## rhombohedral Li5Sn2 (R-3m)
PET-OMat-S (machine-learned potential) results
unit cell volume (hexagonal axes): 380.7 Å³
number of formula units Z: 3

## tetragonal V5W4Cr (P4/mmm)
PET-OMat-S (machine-learned potential) results
volume of the unit cell: 142.4 Å³
number of atoms in the cell: 10

## trigonal HfSi2CGe2 (P3m1)
revPBE results
unit cell volume (6 atoms): 119.8 Å³
volume per atom: 19.97 Å³

## orthorhombic Zn7Ga24O4N26 (Imm2)
DFT-r2SCAN results
cell volume V (Z = 2): 1568 Å³
volume per atom: 12.85 Å³

## cubic Ga4As3N (P-43m)
GFN1-xTB (tight binding) results
volume of the conventional unit cell: 166.9 Å³
number of atoms in the cell: 8

## V7Ir (I4/mmm)
DFT-PBEsol results
unit cell volume (Z = 2): 207.0 Å³
volume per atom: 12.94 Å³

## rhombohedral GeSnC2 (R3m)
r2SCAN+rVV10 results
unit cell volume (hexagonal axes): 165.5 Å³
number of formula units Z: 3

## cubic HfNiGe (F-43m)
MACE-MPA-0 (machine-learned potential) results
unit cell volume (Z = 4): 200.9 Å³

## orthorhombic Sc7Pt2Te2 (Imm2)
r2SCAN+rVV10 results
conventional cell volume (22 atoms): 488.6 Å³

## rutile-type WO2
WC results
cell volume (6 atoms): 66.44 Å³
volume per atom: 11.07 Å³

## orthorhombic CoSi2 (Pnnm)
DFT (LDA) results
unit cell volume: 76.69 Å³
number of atoms in the cell: 6

## monoclinic Li3CuAl4Si8O24 (P2)
DFT-r2SCAN results
unit cell volume: 392.0 Å³
number of formula units Z: 1

## C15 ScNi2
DFT-PBEsol results
unit cell volume: 316.0 Å³
number of atoms in the cell: 24
volume per atom: 13.17 Å³

## trigonal In4PAs2Sb (P3m1)
DFT-PBEsol results
unit cell volume: 231.9 Å³
number of formula units Z: 1

## rhombohedral GaAlAsSb (R3m)
rVV10 results
volume of the conventional unit cell (hexagonal axes): 328.3 Å³
number of formula units Z: 3

## tetragonal ThIrSi3 (I4mm)
DFT-r2SCAN results
unit cell volume: 177.1 Å³
number of atoms in the cell: 10
volume per atom: 17.71 Å³